Nb2V3Ir (space group P63/mmc) by r²SCAN → shear modulus 92.0 GPa, Young's modulus 243 GPa, Poisson ratio 0.32, density 9.67 g/cm³, hydrostatic bulk modulus 228 GPa, universal anisotropy index 0.04
Ba2Mg6Si3 (space group P-62m) by r²SCAN → permittivity at 633 nm (ε1) 12, permittivity at 633 nm (ε2) 16